Computed values

* Sc5Ag4Zn [P4/mmm], -1.5% uniaxial strain along [110]: DFT-LDA density of states within about 0.2 eV of the Fermi energy 0.924 states/eV per atom
* BaIr4Si4 [I4/m], (001) surface, 6.1 Å film: r2SCAN meta-GGA density of states within about 0.2 eV of the Fermi energy 0.599 states/eV per atom
* tetragonal MgAuTa₂ [P4/mmm]: WC density of states within about 0.2 eV of the Fermi energy 0.792 states/eV per atom, average vF 4.296 10⁵ m/s
* tetragonal CuWTi [P4/nmm]: r2SCAN meta-GGA density of states within about 0.2 eV of the Fermi energy 0.480 states/eV per atom, ħω_p (directional average) 4.430 eV, ab-plane unscreened plasma frequency 4.867 eV, intraband plasma frequency ωp (E ∥ c) 3.392 eV, ρ × λ (directional average) 11.87 10⁻¹⁶ Ω m², in-plane ρλ product 9.999 10⁻¹⁶ Ω m²
* Ni2Al3 [I4/mmm], +2.4% uniaxial strain along [100]: DFT-LDA density of states within about 0.2 eV of the Fermi energy 0.266 states/eV per atom
* orthorhombic V₂Ti₂CN₃ [Cmmm], +3.6% uniaxial strain along [001], other dimensions held: TM density of states within about 0.2 eV of the Fermi energy 0.495 states/eV per atom
* cubic AgPdY₂ [Fm-3m], on the lattice of Sc2PdAg: r2SCAN+SOC density of states within about 0.2 eV of the Fermi energy 0.640 states/eV per atom
* TbMnSb2 [P4/nmm]: r2SCAN meta-GGA (remark: doubtful: the run may have ended in a false, metastable or unconverged electronic or spin state) density of states within about 0.2 eV of the Fermi energy 1.642 states/eV per atom, degree of spin polarisation around EF -61.83 %, maximum local spin moment 5.840 μB
* Ta2Ru [I4/mmm]: WC density of states within about 0.2 eV of the Fermi energy 0.893 states/eV per atom, average vF 3.827 10⁵ m/s
* tetragonal LaCaS₂ [P4/mmm]: LAK density of states within about 0.2 eV of the Fermi energy 0.316 states/eV per atom, average vF 7.364 10⁵ m/s
* Zr3AlC [Pm-3m]: r2SCAN meta-GGA density of states within about 0.2 eV of the Fermi energy 0.421 states/eV per atom
* tetragonal MoTa₂Si₂ [P4/mbm]: N12 density of states within about 0.2 eV of the Fermi energy 0.591 states/eV per atom